Compound  Symmetry  Case  Functional  Remark  Result
SnSi3O8  Immm  -  GGA-PBEsol  -  hole eff. mass (directional harmonic avg.) 1.311 m0; Hill shear modulus 149.4 GPa; Hill-averaged Young's modulus 375.3 GPa; highest phonon frequency at q = 0 for the cell used in the calculation 911.7 1/cm; ν_H 0.256; longitudinal wave velocity of the polycrystalline aggregate 9.428 km s⁻¹
GaY2ScN4  R-3m  -  GGA-PBEsol  -  hole eff. mass (directional harmonic avg.) 0.554 m0
TiHfS6  -  sheet, strained -2% along both in-plane axes  GGA-PBEsol  doubtful: the gap is so narrow that the bands may be inverted  hole eff. mass (directional harmonic avg.) 0.346 m0
c-BP  -  external pressure of 8 GPa  TPSS  -  hole eff. mass (directional harmonic avg.) 0.288 m0
ZnCdMg2Te4  P3m1  -  PW91  -  hole eff. mass (directional harmonic avg.) 0.320 m0
Ga2S2Te  I41md  +2.4% (001) biaxial strain, out-of-plane dimension fixed  LDA  -  hole eff. mass (directional harmonic avg.) 1.803 m0
cubic SrCl2  -  -  PBE+D3(BJ)  -  hole eff. mass (directional harmonic avg.) 1.061 m0
elpasolite FeKRb2F6  -  -  WC  -  hole eff. mass (directional harmonic avg.) 3.405 m0; maximum local spin moment 4.128 Bohr magnetons
AlSc2YN4  Cmmm  -  r²SCAN  -  hole eff. mass (directional harmonic avg.) 0.385 m0
ZnHgS2  P3m1  -  GGA-PBE  -  hole eff. mass (directional harmonic avg.) 0.263 m0
GdScO3  P3m1  1 + 1 superlattice  r²SCAN  -  hole eff. mass (directional harmonic avg.) 0.989 m0; maximum local spin moment 6.744 Bohr magnetons
delafossite InAgO2  -  -  GGA-PBEsol  doubtful: the gap is so narrow that the bands may be inverted  hole eff. mass (directional harmonic avg.) 0.743 m0